DFT results

PBEsol predicts that HfNiSi2 in Pmn21 has a unit cell volume (Z = 2) of 110.3 Å³ and a volume per atom of 13.79 Å³. MACE-MPA-0 (machine-learned potential) gives B2 Ga2 P3 Sb1 in R3m, no. 160 a unit cell volume (hexagonal axes) of 429.9 Å³ and a number of formula units Z of 3. r²SCAN+U predicts that Ba1 I1 K1 Mn1 O6 in F-43m, no. 216 has a unit cell volume (Z = 4) of 538.0 Å³. r²SCAN gives Pb4N2HCl in R-3m a unit cell volume (hexagonal axes) of 482.8 Å³ and a number of atoms in the cell of 24. SevenNet-l3i5 (machine-learned potential) predicts that Cd1 O6 Sn2 Zn1 in R3, no. 146 has a unit cell volume (hexagonal axes) of 381.9 Å³, a number of formula units Z of 3 and a volume per atom of 12.73 Å³. MACE-MPA-0 (machine-learned potential) gives InAl4BP6 in Cm a unit cell volume of 483.4 Å³ and a number of atoms in the cell of 24. HSE06+D3 predicts that C10H5F5Fe in P21/m, no. 11 has a unit cell volume (Z = 2) of 459.0 Å³. r²SCAN predicts that Cu1 Pd1 V6 in Pm-3, no. 200 has a unit cell volume (8 atoms) of 105.9 Å³ and a volume per atom of 13.24 Å³. PBE gives B2 Lu2 Rh5 in Pbam, no. 55 a unit cell volume (18 atoms) of 272.0 Å³. r²SCAN predicts that orthorhombic Al2Mo3O12 has a unit cell volume (Z = 4) of 1036 Å³. Stillinger-Weber (force field) gives Hg3 Se5 Zn2 in R3m, no. 160 a unit cell volume (hexagonal axes) of 774.4 Å³ and a number of formula units Z of 3. MACE-MPA-0 (machine-learned potential) predicts that Ca2AlBiO6 in Fm-3m has a unit cell volume of 506.4 Å³ and a number of formula units Z of 4. r²SCAN+rVV10 gives Ir1 Pt1 Sb1 Si1 Sn1 in Pnma, no. 62 a unit cell volume (Z = 4) of 387.6 Å³. r²SCAN predicts that Be2 Ni1 in Pnma, no. 62 has a unit cell volume (Z = 4) of 101.4 Å³. MACE-MPA-0+D3(BJ) (machine-learned potential) predicts that HfGe2TiO8 in I-4 has a unit cell volume of 239.2 Å³ and a number of atoms in the cell of 24. r²SCAN+rVV10 predicts that N1 W1 in P63mc, no. 186 has a unit cell volume of 46.49 Å³ and a number of formula units Z of 2.